| compound | symmetry | method | remark | result |
|---|---|---|---|---|
| Ba2YTaO6 | Fm-3m | r2SCAN | - | magnetic moment 0.00 μB/formula unit |
| EuYF5 | C2/c, #15 | r2SCAN | - | net moment 7.0 μB per formula unit |
| W5Mo3Se8S16 | C2, #5 | HSE06+D3 | - | total spin moment 0.00 μB/formula unit |
| Ca2Fe3B5 | C2, #5 | r2SCAN | - | total spin moment 0.00 μB/formula unit |
| VMoSeS3 | P3m1, #156 | r2SCAN+rVV10 | the magnetic order is undecided | total magnetic moment 0.99 μB per formula unit |
| VSnO4 | I41md, #109 | HSE03 | other calculations of this phase find no net moment | total magnetic moment 1.00 μB per formula unit |
| HgPdPt3S5 | C2, #5 | r2SCAN+rVV10 | - | net magnetic moment 0.00 μB per formula unit |
| Sr3Ge2Sb4 | P21/c, #14 | r2SCAN | - | net moment 0.00 μB/formula unit |
| AgHgAl | P-3m1 | r2SCAN | - | magnetic moment 0.00 μB per formula unit |
| Ta2O5 | P63/mmc, #194 | HSE06 | - | magnetic moment 0.00 μB/formula unit |
| Sc5SbTe5 | C2/m | r2SCAN+rVV10 | - | total spin moment 0.00 μB/formula unit |
| Ni8Pt6Al | P-1 | r2SCAN | - | magnetic moment 7.67 μB per formula unit |
| Np2O2Cl4F | C2/m, #12 | r2SCAN+U | - | net magnetic moment per formula unit 5.00 μB |
| La2UTc2 | P4/mbm, #127 | r2SCAN+rVV10 | - | net magnetic moment per formula unit 0.00 μB |
| Hf2Zr2O | P4/mmm | r2SCAN | - | net moment per formula unit 0.00 μB |
| L12 FeNi3 | Pm-3m | r2SCAN | - | net magnetic moment 5.26 μB/formula unit |
| Y2TeI | R-3m | r2SCAN+rVV10 | - | total magnetic moment 0.00 μB per formula unit |
| Cs2Pd2Pt | P-3m1, #164 | r2SCAN | - | total spin moment 0.00 μB per formula unit |
| MoPt7 | I4/mmm, #139 | r2SCAN | - | total spin moment per formula unit 0.92 μB |
| θ-Ni2Si | P63/mmc | r2SCAN | - | magnetic moment 0.00 μB per formula unit |
| NbBO4 | I41/a, #88 | PBE | - | total spin moment 0.00 μB per formula unit |
| LiSiB6 | Immm | PBE | - | total magnetic moment per formula unit 0.00 μB |
| FeN4 | P-1, #2 | mBEEF | - | net moment 0.00 μB per formula unit |
| Fe6NiGaN2 | Fm-3m, #225 | r2SCAN | - | net moment per formula unit 15.39 μB |
| TlLaTe2 | R-3m | r2SCAN+rVV10 | - | total magnetic moment 0.00 μB/formula unit |
| alpha-PtO2 | P63mc, #186 | HSE06+D3 | - | magnetic moment per formula unit 0.00 μB |
| Ca5Fe2Ge2 | Pbam, #55 | PBE | another spin order may be lower | net magnetic moment per formula unit 4.69 μB |
| Na2ZnGeO4 | I-4, #82 | HSE06 | - | net moment 0.00 μB/formula unit |
| Mn2Fe3 | Cmme, #67 | r2SCAN | the magnetic order is undecided | net moment 0.00 μB per formula unit |
| Au2SnO4 | Pc, #7 | r2SCAN+rVV10 | - | net moment 0.00 μB/formula unit |
| GdTiO3 | Pnma | r2SCAN+U | - | magnetic moment 6.0 μB/formula unit |
| PtCoNi2Al4 | Amm2, #38 | OFR2 | another spin order may be lower | total magnetic moment 0.66 μB per formula unit |